{"compound": "VF4", "space_group": "Pbam", "method": "r²SCAN+U+rVV10", "energy above the convex hull [meV atom⁻¹]": 50, "density ρ [g/cc]": 3.48, "experiment": "VF4 (P21/m): density 3.15 g/cm³"}
{"compound": "CsLaMgBr6", "space_group": "P-31c", "method": "r²SCAN+rVV10", "energy above the convex hull [meV atom⁻¹]": 88, "cohesive energy [eV per atom]": 3.74, "density ρ [g/cc]": 3.56}
{"compound": "Mn2IBr3", "space_group": "P-3m1", "method": "r²SCAN+U+rVV10", "energy above the convex hull [meV atom⁻¹]": 7, "density ρ [g/cc]": 4.56, "ΔH_f (incl. SOC) [eV per atom]": -1.142}
{"compound": "Rb2BeBr4", "space_group": "P21/m", "method": "r²SCAN+rVV10", "energy above the convex hull [meV atom⁻¹]": 0.0, "cohesive energy [eV per atom]": 3.33, "density ρ [g/cc]": 3.73}
{"compound": "NaCeCu2F8", "space_group": "I422", "method": "r²SCAN+U", "energy above the convex hull [meV atom⁻¹]": 5, "density ρ [g/cc]": 4.68}
{"compound": "Li4SrBi2", "space_group": "R-3m", "method": "r2SCAN", "energy above the convex hull [meV atom⁻¹]": 0.0, "cohesive energy [eV per atom]": 2.61, "density ρ [g/cc]": 5.14, "ΔH_f (incl. SOC) [eV per atom]": -0.774}
{"compound": "CsSc(CO3)2", "space_group": "C2/c", "method": "r2SCAN", "energy above the convex hull [meV atom⁻¹]": 20, "cohesive energy [eV per atom]": 5.94, "density ρ [g/cc]": 3.44}
{"compound": "La2CBr2", "space_group": "R-3m", "method": "r²SCAN+rVV10", "energy above the convex hull [meV atom⁻¹]": 155, "cohesive energy [eV per atom]": 5.22, "density ρ [g/cc]": 5.31}
{"compound": "Pb2CuUSe5", "space_group": "Cmc21", "method": "r²SCAN+rVV10", "energy above the convex hull [meV atom⁻¹]": 22, "cohesive energy [eV per atom]": 4.16, "density ρ [g/cc]": 7.83, "ΔH_f (incl. SOC) [eV per atom]": -0.807}
{"compound": "Li2Cr3WO8", "space_group": "Cc", "method": "r²SCAN+U", "energy above the convex hull [meV atom⁻¹]": 19, "density ρ [g/cc]": 5.69}
{"compound": "CsGdMnTe3", "space_group": "Cmcm", "method": "r²SCAN+rVV10", "energy above the convex hull [meV atom⁻¹]": 0.0, "cohesive energy [eV per atom]": 3.99, "density ρ [g/cc]": 5.51, "ΔH_f (incl. SOC) [eV per atom]": -1.314}
{"compound": "CsCeTa2O7", "space_group": "P4/mmm", "method": "r²SCAN+U", "energy above the convex hull [meV atom⁻¹]": 15, "density ρ [g/cc]": 7.19}